Computed values

BaCdGa [P6̄m2] | DFT (LDA) | enthalpy of formation: -0.36 eV/atom
TlAuTe [Cmcm] | r²SCAN+rVV10 | enthalpy of formation: -0.16 eV/atom
CaSe₂ [Pa3̄] | DFT-PBE | enthalpy of formation: -1.26 eV/atom
LuMg₂NbN₄ [C2/c] | DFT-r2SCAN | enthalpy of formation: -1.39 eV/atom
YbAuSn [P6̄2m] | DFT-PBE | enthalpy of formation: -0.71 eV/atom
Sb₂AlP₃ [I4̄m2] | PET-OMat-S (machine-learned potential) | enthalpy of formation: 0.12 eV/atom
Cu₂FeGaTe₄ [P4̄m2] | r²SCAN+rVV10 | enthalpy of formation: -0.16 eV/atom
Th₂S [R3̄m] | DFT-r2SCAN | enthalpy of formation: -1.14 eV/atom
LiCr2O4 [P2/m] | r²SCAN+U | enthalpy of formation: -2.14 eV/atom
CaPtF₆ [R3̄m] | DFT-HSE06 | enthalpy of formation: -2.40 eV/atom
TiNiBe₂ [P4/mmm] | DFT-r2SCAN | enthalpy of formation: -0.26 eV/atom
ordered Cd₀.₅Hg₀.₅Se [P4̄m2] | DFT-PBEsol | enthalpy of formation: -0.38 eV/atom
IrBe₂ [I4/mmm] | DFT-r2SCAN | enthalpy of formation: -0.57 eV/atom
chalcopyrite CuGaSe₂ | DFT (LDA) | enthalpy of formation: -0.46 eV/atom; vs experimental value: formation enthalpy -316.6 kJ/mol
CaPd₃O₄ [Pm3̄n] | DFT-PBE | enthalpy of formation: -1.17 eV/atom
FeCoNi₂ [Fm3̄m] | MACE-MPA-0 (machine-learned potential) | enthalpy of formation: 0.09 eV/atom
LiTlO₂ [P3m1] | DFT-r2SCAN | enthalpy of formation: -1.25 eV/atom
HfTi2 [C2/m] | DFT-PBEsol | enthalpy of formation: 0.10 eV/atom
Tl₉Te₇ [C2/m] | r²SCAN+rVV10 | enthalpy of formation: -0.28 eV/atom
BaCd(CO3)F2 [P63/m] | DFT-r2SCAN | enthalpy of formation: -2.49 eV/atom
CsAsH₂ [Amm2] | r²SCAN+rVV10 | enthalpy of formation: -0.35 eV/atom
cubic LaH₃ | SCAN | enthalpy of formation: -0.70 eV/atom
MnCoIr₂ [P4/mmm] | DFT-r2SCAN | enthalpy of formation: -0.16 eV/atom
WNi₂Ir [Cmcm] | DFT-r2SCAN | enthalpy of formation: -0.16 eV/atom
Sr₂CrRuO₆ [R3̄] | PBE+U | enthalpy of formation: -2.40 eV/atom
Zn₂As₃Br [Cc] | DFT-HSE06 | enthalpy of formation: -0.35 eV/atom
LuFeB₂ [Pnma] | DFT-r2SCAN | enthalpy of formation: -0.50 eV/atom
La₂H₅ [R3̄m] | r²SCAN+rVV10 | enthalpy of formation: -0.73 eV/atom
NaLiAg2Te2 [P-3m1] | PET-OMat-S (machine-learned potential) | enthalpy of formation: -0.55 eV/atom
ordered In₀.₅Ga₀.₂₅Al₀.₂₅N [Cm] | PET-OMAD-S (machine-learned potential) | enthalpy of formation: -0.44 eV/atom
K₄Sn₅ [I4mm] | DFT-r2SCAN | enthalpy of formation: -0.20 eV/atom
ZrIr3 [P63/mmc] | PET-OMat-S (machine-learned potential) | enthalpy of formation: -0.70 eV/atom